Simulation summary

compound & space group & case & theory & result \\
\hline
Zn3TeS2 & #119 & H_{i} & the study of a defect (r2SCAN, against HSE06's band edges) & defect's formation energy in mid-gap, under the growth that favours it 1.93 eV \\
Ba3ScBi3 & #64 & Sn_{Bi} & the study of a defect (r2SCAN+rVV10, against HSE06's band edges, with one trapped carrier's self-interaction removed) & defect's formation energy in mid-gap, under the growth that favours it 0.96 eV; defect's formation energy in mid-gap on its cheapest site, under the growth that favours it 0.96 eV \\